Simulation summary

Calculations on CsBaCa₂SiAs (space group P4/nmm, tetragonal) with DFT-r2SCAN yield a magnetic moment of 0.00 μB per formula unit.
Calculations on NbTe₅ (space group Cmcm, orthorhombic) with r2SCAN+rVV10 yield a net magnetic moment of 0.00 μB/formula unit.